Simulation summary

At the HSE06 level, Cr$_{2}$Ti$_{3}$SiO$_{10}$ (C2) shows an E$_{f}$ of -2.81 eV/atom.